Simulation summary

With HISS, we obtain for the neutral sulfur vacancy (V<sub>S</sub>) (site 2 of 3) in a sheet of SnTiS<sub>3</sub>Se (supercell size: 36 atoms) (remark: doubtful: this k-mesh is coarse for a metal) a work function of 5.67 eV. With HISS, we obtain for a (010) slab of Cu<sub>5</sub>PdY<sub>6</sub> (Cmmm, orthorhombic) (21.8 Å thin film) a work function of 3.23 eV.